First-principles data

r2SCAN predicts that D019 SnMg$_3$ has a total spin moment of 0.00 μB/formula unit.